Simulation summary

Task: estimate the RPBE result for C15 MgCu2.
Answer: conventional cell volume (Z = 8) 361.9 Å³

Q: What does SCAN give for w-BN (P63mc)?
A: The cell volume V is 23.44 Å³ and the number of formula units Z is 2.

Q: What does LDA give for Cs2KRbMg2Cd2Sb4 (Fmm2, orthorhombic)?
A: The unit cell volume (48 atoms) is 1583 Å³ and the volume per atom is 32.98 Å³.

Q: What does PET-OMat-S (machine-learned potential) give for Y5Ni2Bi (I4/mcm, tetragonal)?
A: The volume of the conventional unit cell (Z = 4) is 804.9 Å³ and the volume per atom is 25.15 Å³.

Task: estimate the r²SCAN result for Sc3Rh2Al9 (Immm, orthorhombic).
Answer: cell volume 471.5 Å³ and number of formula units Z 2

Q: What does r²SCAN give for Ti4O5 (I4/m, tetragonal)?
A: The unit-cell volume is 181.5 Å³ and the number of formula units Z is 2.

Task: estimate the optB86b-vdW result for ilmenite-type NaNbO3 (R-3, rhombohedral).
Answer: unit cell volume (hexagonal axes, 30 atoms) 384.7 Å³

Q: What does r2SCAN+rVV10 give for LuGeSe3 (R-3)?
A: The volume of the unit cell (hexagonal axes, Z = 6) is 787.8 Å³.

Q: What does PBEsol give for SrBi2O6 (P-31m, trigonal)?
A: The volume of the unit cell is 143.5 Å³, the number of atoms in the cell is 9 and the volume per atom is 15.95 Å³.

Q: What does r²SCAN give for Sc2VAsO8 (I-4, tetragonal)?
A: The unit cell volume (24 atoms) is 250.2 Å³.

Task: estimate the r2SCANh result for ZrAu2 (I4/mmm, tetragonal).
Answer: cell volume 112.0 Å³ and number of formula units Z 2

Task: estimate the MACE-MPA-0 (machine-learned potential) result for SrPbO3 (Cmcm, orthorhombic).
Answer: cell volume V (20 atoms) 299.9 Å³